DFT results

Crystal & Symmetry & Functional & Energy above hull [meV/atom] & Cohesive energy [eV/atom] & States at Fermi level [per eV per atom] & Unenhanced Sommerfeld coefficient [mJ/(mol K²)] & Density [g/cm³] \\
\hline
tetragonal EuGaN & P4/nmm & r2SCAN meta-GGA & 0.0 & 4.20 & 0.65 & 4.62 & 7.72 \\